Computed values

monoclinic Ca1 Eu2 O6 Os1 in P21/c, #14; DFT-r2SCAN; unit cell volume 266.4 Å³; number of formula units Z 2
rhombohedral Ca1 S2 Sr1 in R-3m, #166; AM05; unit cell volume (hexagonal axes) 298.1 Å³; number of formula units Z 3; volume per atom 24.85 Å³